First-principles data

[r²SCAN] HfGeO4 (hafnium germanate) [P-4m2, No. 115]: conventional cell volume = 62.82 Å³, number of formula units Z = 1, volume per atom = 10.47 Å³
[r²SCAN] TiNi6Si [Fm-3m]: unit cell volume = 347.8 Å³, number of formula units Z = 4
[PBEsol] Li2ZnSiS4 [Pmn2_1, No. 31]: unit cell volume = 303.7 Å³, number of formula units Z = 2, volume per atom = 18.98 Å³
[r2SCAN+U+rVV10] Sn2Ti2F15 [P1, No. 1]: unit-cell volume (Z = 2) = 590.5 Å³
[HSE12] AlNb [Fd-3m, No. 227]: unit cell volume = 265.6 Å³, number of atoms in the cell = 16
[r²SCAN] CrZrHf2N4 [Pmmm, No. 47]: cell volume = 89.58 Å³, number of formula units Z = 1, volume per atom = 11.20 Å³
[MACE-MPA-0 (machine-learned potential)] Cr2V5Ti [I4/mmm, No. 139]: cell volume V (16 atoms) = 211.5 Å³
[r²SCAN] Hf6FeGa2 [P-62m]: volume of the unit cell (Z = 1) = 172.5 Å³
[r2SCAN+D3(BJ)] C6Cl4F8N2O6 [P-1, No. 2]: cell volume V = 379.3 Å³, number of formula units Z = 1, volume per atom = 14.59 Å³
[r²SCAN] TbTaOs2 [Fm-3m]: cell volume V = 280.2 Å³, number of formula units Z = 4
[MACE-MPA-0 (machine-learned potential)] La2TeH4 [R-3m, No. 166]: volume of the unit cell (hexagonal axes, Z = 3) = 353.1 Å³, volume per atom = 16.81 Å³
[PET-OMAD-S (machine-learned potential)] Sn2Rh [I4/mcm, No. 140]: cell volume = 231.9 Å³, number of atoms in the cell = 12
[r²SCAN] Cs2SiF2Br2Cl2 [Fmmm, No. 69]: volume of the unit cell = 1082 Å³, number of formula units Z = 4
[PBEsol] WRu3 [Pm-3m]: volume of the conventional unit cell = 55.62 Å³, number of formula units Z = 1, volume per atom = 13.91 Å³
[r2SCAN+rVV10] PuFeRbSe3 [P2_1/m, No. 11]: conventional cell volume (12 atoms) = 359.3 Å³
[PBEsol] NaScTe2 [R-3m]: cell volume V (hexagonal axes, Z = 3) = 335.6 Å³, volume per atom = 27.97 Å³